HSE06+SOC run on YSc3O6 (space group No. 11), electron transport finished: highest power factor normalised by the relaxation time at 300 K = 4.4 ×10¹⁰ W/(m K² s), highest power factor normalised by the relaxation time at 600 K = 11 ×10¹⁰ W/(m K² s), highest power factor normalised by the relaxation time at 900 K = 17 ×10¹⁰ W/(m K² s)
HSE06+SOC run on Al2Te5 (space group No. 87), hole carriers finished: highest power factor normalised by the relaxation time at 300 K = 36 ×10¹⁰ W/(m K² s), highest power factor normalised by the relaxation time at 600 K = 63 ×10¹⁰ W/(m K² s), highest power factor normalised by the relaxation time at 900 K = 75 ×10¹⁰ W/(m K² s)